DFT results

| Compound | Symmetry | Case | Theory | 50% thermal conductivity accumulation frequency at 100 nm grain size [cm⁻¹] | 90% thermal conductivity accumulation frequency at 100 nm grain size [cm⁻¹] |
|---|---|---|---|---|---|
| monoclinic GeP | No. 12 | at a temperature of 600 K | r2SCAN+rVV10 | 87 | 150 |